First-principles data

Within r²SCAN+U with independent particles and r²SCAN+U's gap, where absorption reaches 1 per μm, CaLaTiWO6 (space group Pc) (remark: by direct transitions alone, 0.32 eV above the indirect gap) is found to have a photon energy at which the absorption coefficient reaches 1 μm⁻¹ of 1.69 eV. Within r²SCAN with independent particles and HSE06's gap, where absorption reaches 1 per μm, Ta3O7F (space group Cmm2) (gap: HSE06, wavelength: 450, thickness: 500) (remark: by direct transitions alone, 0.78 eV above the indirect gap) is found to have a photon energy at which the absorption coefficient reaches 1 μm⁻¹ of 4.71 eV.